{"compound": "Bi₂TeSe₂", "space_group": "R3̄m, #166", "method": "HSE06+D3", "enthalpy of formation [eV/atom]": -0.37}
{"compound": "Ga₂Si₂S₅O", "space_group": "Cm, #8", "method": "r2SCAN+D3(BJ)-ATM", "enthalpy of formation [eV/atom]": -0.90}
{"compound": "TaMg₃O₅", "space_group": "P2₁/m, #11", "method": "r2SCAN", "enthalpy of formation [eV/atom]": -2.84}
{"compound": "Mn₂BaCs₃F₉", "space_group": "P3̄m1, #164", "method": "r2SCAN+U", "enthalpy of formation [eV/atom]": -3.22}
{"compound": "Al₂MgLi₆", "space_group": "Pnnm, #58", "method": "r2SCAN", "enthalpy of formation [eV/atom]": -0.08}
{"compound": "ZnRb₂S₂", "space_group": "Ibam, #72", "method": "PET-OMAD-S (machine-learned potential)", "enthalpy of formation [eV/atom]": -1.08}
{"compound": "ZnAuHf", "space_group": "P6₃/mmc, #194", "method": "r2SCAN", "enthalpy of formation [eV/atom]": -0.45}
{"compound": "sodium hexanitrorhodate(III)", "space_group": "R3̄m, #166", "method": "r2SCAN", "enthalpy of formation [eV/atom]": -0.76}
{"compound": "Ni₇O₁₀Se", "space_group": "R3̄m, #166", "method": "r2SCAN+U", "enthalpy of formation [eV/atom]": -1.09}
{"compound": "PtLaCaSi", "space_group": "Pm, #6", "method": "PBEsol", "enthalpy of formation [eV/atom]": -0.83}
{"compound": "Ta5RhIr4", "space_group": "P4/mmm", "method": "r2SCAN", "enthalpy of formation [eV/atom]": -0.62}
{"compound": "Tl2YbCl4", "space_group": "I4/mmm", "method": "HSE06", "enthalpy of formation [eV/atom]": -1.67}
{"compound": "Sc₂SbTe", "space_group": "R3̄m, #166", "method": "r2SCAN", "enthalpy of formation [eV/atom]": -1.23}
{"compound": "ZnCo₆Ge", "space_group": "P4/mmm, #123", "system": "spins ferromagnetic", "method": "r2SCAN", "enthalpy of formation [eV/atom]": -0.02}
{"compound": "C₁₆H₁₇ClO₆", "space_group": "C2, #5", "method": "r2SCAN+rVV10", "enthalpy of formation [eV/atom]": -0.34}
{"compound": "Co₄RhHf₅", "space_group": "P4/mmm, #123", "method": "r2SCAN-L", "remark": "doubtful: it includes the strain energy of another functional's geometry", "enthalpy of formation [eV/atom]": -0.44}
{"compound": "CaPdAu", "space_group": "Imma", "method": "r2SCAN", "enthalpy of formation [eV/atom]": -0.75}
{"compound": "Ti₂CN", "space_group": "R3̄m, #166", "method": "r2SCAN", "enthalpy of formation [eV/atom]": -1.50}
{"compound": "Cd5Te4Se", "space_group": "P3m1", "method": "r2SCAN+rVV10", "enthalpy of formation [eV/atom]": -0.55}
{"compound": "C₁₀H₈N₂O₄", "space_group": "P2₁, #4", "method": "r2SCAN+rVV10", "enthalpy of formation [eV/atom]": -0.23}
{"compound": "KFe₃S₂O₁₄H₆", "space_group": "R3̄m, #166", "method": "r2SCAN+U", "enthalpy of formation [eV/atom]": -1.56}
{"compound": "ZrMnCa₂O₆", "space_group": "P2₁/c, #14", "method": "r2SCAN+U", "enthalpy of formation [eV/atom]": -3.12}
{"compound": "Zn₅Cu₄Hf", "space_group": "P4/mmm, #123", "method": "r2SCAN", "enthalpy of formation [eV/atom]": -0.12}
{"compound": "Fe₂TiSi₃", "space_group": "Cmmm, #65", "method": "vdW-DF2", "remark": "doubtful: it includes the strain energy of another functional's geometry", "enthalpy of formation [eV/atom]": 0.02}
{"compound": "LaFeSnO5", "space_group": "Pna21", "method": "r2SCAN+U+rVV10", "enthalpy of formation [eV/atom]": -2.50}
{"compound": "AgSnO₅P", "space_group": "C2/c, #15", "method": "r2SCAN", "enthalpy of formation [eV/atom]": -1.79}
{"compound": "AgLuBaSe₂S", "space_group": "Cmcm, #63", "method": "r2SCAN+rVV10", "enthalpy of formation [eV/atom]": -1.81}
{"compound": "Sn₂ZnSr₂OS₆", "space_group": "P4̄2₁m, #113", "method": "r2SCAN+rVV10", "enthalpy of formation [eV/atom]": -1.43}
{"compound": "GeSSe", "space_group": "Pccm, #49", "method": "PET-MAD-S 1.6+D3(BJ) (machine-learned potential)", "remark": "doubtful: it relaxed to a cell whose proportions differ from the given one's by over 8%", "enthalpy of formation [eV/atom]": -0.34}
{"compound": "Nb3Te2", "space_group": "I4/mmm", "method": "r2SCAN", "enthalpy of formation [eV/atom]": -0.41}
{"compound": "TaZrPb₂O₆", "space_group": "R3m, #160", "method": "r2SCAN", "enthalpy of formation [eV/atom]": -2.45}
{"compound": "CsTl4Sb2", "space_group": "R-3m", "method": "r2SCAN+rVV10", "enthalpy of formation [eV/atom]": -0.12}